DFT results

We ran HSE06 on YVW2O8 (P2/c) and found that its calculated direct gap Eg^dir is 1.03 eV. When BaZn2(AsO4)2 (P2_1/c) is calculated with r2SCAN, the mh* at 10° from [10−1] is 26 m₀, the mh* at 14° from [101] is 32 m₀ and the mh* along b is 36 m₀. We ran r2SCAN+rVV10 on RbLaSe2(0001) with a Xe(111) overlayer and found that its work of separation is 0.118 J/m^2, its shortest interatomic distance across the interface is 3.94 Å and its interface dipole barrier is 0.283 eV. We ran r2SCAN on Ba2NiWO6 (Fm-3m) and found that its formation energy per atom is -2.6 eV atom⁻¹. When KScTeSe (R3m) is calculated with r2SCAN+rVV10, the average Bader volume per K atom is 21.4 Å³, the average Bader volume per Sc atom is 11.5 Å³, the average Bader volume per Te atom is 44.1 Å³ and the average Bader volume per Se atom is 37.7 Å³. When Mn3Pd (Pmmn) is calculated with r2SCAN, the shear elastic modulus is 60 GPa and the Young's modulus is 150 GPa. We ran HSE06+D3 on C3H9ClSn (P21/m) and found that its calculated minimum direct band gap is 6.058 eV. We ran r2SCAN+U on Ca2CoNbO6 (P2_1/c) and found that its max. phonon frequency is 823 cm⁻¹, its average phonon frequency ⟨ω⟩ is 368 cm⁻¹, its Debye temperature ΘD based on the mean phonon frequency ⟨ω⟩ is 705 K, its width of the largest phonon bandgap is 98 cm⁻¹, its E_ZPE is 68.4 meV atom⁻¹ and its gravimetric heat capacity at constant volume (298 K) is 0.578 kJ/(kg K). We ran r2SCAN+rVV10 on C7H14ClN10O6Sm (P-1) and found that its elastic tensor component C45 is -4.4 GPa, its elastic tensor component C46 is -4.9 GPa and its elastic tensor component C56 is -1.9 GPa. When K2AsTe2 (Pnma) is calculated with r2SCAN+rVV10, the Te 5s PDOS per atom integrated over occupied states is 1.8, the mean energy of the filled tellurium 5s states measured from the valence band edge is -10.06 eV, the Te 5p PDOS per atom integrated over occupied states is 4.8 and the mean energy of the filled tellurium 5p states measured from the valence band edge is -1.48 eV. When MgZn2S2Se (I-4m2) is calculated with SOGGA, the cell volume per atom is 21 Å3/atom. We ran r2SCAN+U+rVV10 on In2VBr6 (R3) and found that its E above hull is 50 meV atom⁻¹ and its density is 4.13 g/cm³. We ran r2SCAN on VCrGeC (P-3m1) and found that its density is 6.55 g/cm³, its energy above the convex hull of competing phases is 18 meV atom⁻¹, its cohesive energy (E_coh) is 5.21 eV atom⁻¹ and its DOS at EF is 0.51 per eV per atom. We ran PET-OMat-S (machine-learned potential) on NiCuIn2Bi4 (P3m1) and found that its formation energy per atom is 0.1 eV atom⁻¹. We ran r2SCAN+rVV10 shifted to the HSE06 gap on Ba2ThBe2As4 (C2/m) and found that its refractive index at 32° from [001] at a wavelength of 589 nm is 3.57, its n (λ = 589 nm, E at 11° to a) is 3.88 and its nb(589 nm) is 3.99. When MgVPd4 (P4/mmm) is calculated with r2SCAN, the average Bader volume per Mg atom is 5.3 Å³, the average Bader volume per V atom is 10.5 Å³ and the average Bader volume per Pd atom is 18.5 Å³. When Ta5Co (Cmmm) is calculated with r2SCAN, the unscreened free-carrier plasma energy ħω_p is 5.57 eV, the lowest of the three principal unscreened plasma energies is 4.94 eV, the lowest bulk plasmon energy is 21.74 eV, the localized surface plasmon resonance quality factor −ε1/ε2 at 633 nm is 0.21, the solar absorptance at zero transmittance is 35 % and the light transmittance τv of a 10 nm layer is 21 %. We ran r2SCAN on Li2CuPO4 (Pmn2_1) and found that its calculated energy gap is 1.9 eV. We ran r2SCAN+rVV10 on amorphous Si80Zn12P8 oxide (remark: a learned potential made the glass; the cells have voids) and found that its vibrational specific heat (harmonic, T = 100 K) is 0.265 kJ/(kg K), its vibrational specific heat (harmonic, T = 150 K) is 0.402 kJ/(kg K), its vibrational specific heat (harmonic, T = 200 K) is 0.517 kJ/(kg K), its vibrational specific heat (harmonic, T = 250 K) is 0.613 kJ/(kg K), its vibrational specific heat (harmonic, T = 300 K) is 0.694 kJ/(kg K) and its vibrational specific heat (harmonic, T = 400 K) is 0.818 kJ/(kg K). When SrZnO2 (Pnma) is calculated with r2SCAN, the VB1–VB2 splitting is 0.00 eV. We ran r2SCAN on Cu4Te5O12Cl4 (P4/n) and found that its shear elastic modulus is 20.8 GPa, its Young's modulus is 54.7 GPa, its Poisson's ratio σ is 0.32, its density is 4.91 g/cm³, its bulk modulus of elasticity is 45.9 GPa and its A^U is 0.83. We ran HSE06 on Cs2SeI2Br4 (I4/mmm) and found that its calculated direct gap Eg^dir is 0.95 eV, its calculated electronic band gap Eg with SOC included is 0.95 eV and its calculated spin-orbit-corrected direct band-gap energy is 0.99 eV. We ran r2SCAN+rVV10 on Cs2LiGaBi2 (Ibam) and found that its electric field gradient Vzz at Cs is -2.73 ×10²¹ V/m², its ηQ(Cs) is 0.51, its Cs quadrupolar coupling constant CQ (absolute value) is 0.227 MHz, its position of the highest-frequency peak in the cesium NQR spectrum is 0.047 MHz, its electric field gradient Vzz at Li is 0.084 ×10²¹ V/m² and its ηQ(Li) is 0.72. We ran r2SCAN on Eu7Cl2F12 (P-6) (at 300 kelvin) and found that its heat-carrier mean free path (median) is 15 nm, its median speed of heat-carrying phonons is 2.1 km/s and its median τph (heat carriers) is 6.5 ps. We ran LDA on the (100) surface of LuCo2Ge2 (I4/mmm) (5.8 Å film) (remark: doubtful: it includes the strain energy of another functional's geometry) and found that its surface formation energy is 2.2 J/m^2. We ran HSE06 on ZnMn2O4 (I4_1/amd) and found that its size of the largest magnetic moment inside any manganese atomic sphere is 3.33 Bohr magnetons. When Sr2IrPt3Sb4 (P-4m2) is calculated with r2SCAN, the plasma frequency is 4.04 eV, the RMS Fermi velocity is 5.16 ×10⁵ m/s, the product of resistivity and mean free path is 16.9 ×10⁻¹⁶ Ω m², the plasma frequency along the direction where it is lowest is 2.49 eV, the max. plasma freq. is 4.62 eV and the resistivity × MFP along the best axis is 12.5 ×10⁻¹⁶ Ω m². When Cs3UF7 (Cm) is calculated with r2SCAN+U, the cell volume per atom is 24 Å3/atom. We ran r2SCAN on the (010) surface of Ca4IrGa (C2/c) (ending in 2 Ca over Ga) and found that its WF is 2.9 eV. When C3H9ClSi (P2_1/m) (pressure: 1 GPa) is calculated with HSE06+BSE, the binding energy E_bind of the lowest momentum-direct exciton is 1.546 eV, the first bright exciton energy EX is 6.448 eV and the n_BSE(589 nm) is 1.719. When K2UO2F4 (C2/m) is calculated with r2SCAN, the DOS effective mass md* of the conduction band is 35 m₀, the conduction band effective density of states Nc at 300 K is 5.2e+21 cm^-3, the energy separation between the two lowest conduction bands is 0.28 eV, the mh* (DOS) is 36 m₀, the effective valence band density of states (300 K) is 5.4e+21 cm^-3 and the VB1–VB2 splitting is 0.72 eV. We ran HSE06 on orthorhombic Al2Mo3O12 and found that its cell volume per atom is 15 Å3/atom.